[r²SCAN+SOC] Au2Ga2Sb (space group P63/mmc, #194), point defect Sb(Au)^{×}, 30-atom cell: DOS within ~0.4 eV of EF = 0.330 states/eV per atom
[r2SCAN] Y3Co2Zn4 (space group C2/m, #12): average Bader charge of Y = 1.63 e, average Bader charge of Co = -0.91 e, average Bader charge of Zn = -0.77 e
[r2SCAN] SrYAgS3 (space group C2/m, #12): highest LO frequency of the IR-active modes = 314 cm⁻¹
[r2SCAN] Na2In3Br4Cl (space group C2/m): average ε∞ = 4.522, mean long-wavelength refractive index = 2.127
[r2SCAN] AgTe2F9 (space group P-1): computed minimum direct band gap = 4.14 eV, computed energy gap including spin-orbit interaction = 3.90 eV
[r2SCAN] LaBO3 (space group Cmcm): distance to the convex hull = 27 meV atom⁻¹, cohesive energy Ec = 7.04 eV per atom, density = 5.20 g/cm3; vs experiment: LaBO3 (high-temperature monoclinic, P21/m): density = 5.06 g/cm³ (directly measured density)
[HSE06] CaCuScSe3 (space group Cmcm, #63): computed minimum direct band gap = 1.75 eV, computed energy gap including spin-orbit interaction = 1.44 eV
[r2SCAN] Ba2Cd2Au4LiZn (space group C222, #21): formation energy from the elements = -0.57 eV per atom
[r2SCAN] Ba2Mg2Pd3Ag12 (space group R-3m, #166), (11-20) slab: γ_surf = 0.92 J m-2
[r2SCAN] BiO2 (space group C2/c, #15): ion-clamped dielectric constant = 6.29, ionic permittivity = 19.9, RI = 2.51, optical anisotropy Δn = 0.176, below-gap reflectance = 0.185, electronic part of the polarisability (αel) = 6.53 Å³ per formula unit
[PET-OMat-S (machine-learned potential)] Sc3Ti5P8 (space group R-3m, #166): softest optical mode frequency at q = 0 (negative if unstable) = 103.4 cm⁻¹
[r2SCAN] Nb2V3Si (space group P63/mmc, #194): unscreened Drude plasma energy = 3.61 eV, unscreened plasma energy (minimum over polarisation directions) = 3.26 eV, lowest plasmon energy = 10.23 eV, Q_LSP (−ε′/ε″) at 633 nm = 0.14, solar absorptance at zero transmittance = 37 %, T_vis of a 10 nm film = 17 %
[DD-RSH-CAM] anatase (TiO2), point defect P(i): (5+/4+) defect level above the top of the valence band = 3.78 eV, (5+/4+) defect level below the bottom of the conduction band = 0.87 eV
[HSE06+SOC] InAs0.8125P0.1875/AlAs0.0625Sb0.9375 on GaSb(001): ΔEc (AlAs0.0625Sb0.9375 relative to InAs0.8125P0.1875) = 1.313 eV, ΔEv (InAs0.8125P0.1875 relative to AlAs0.0625Sb0.9375) = -0.205 eV, computed bandgap of InAs0.8125P0.1875 = 0.393 eV, computed bandgap of AlAs0.0625Sb0.9375 = 1.502 eV
[OFR2] PtAg2 (space group P-3m1, #164): formation energy from the elements = -0.05 eV per atom
[r2SCAN] NaAgGaF6 (space group P42nm): formation energy from the elements = -2.39 eV per atom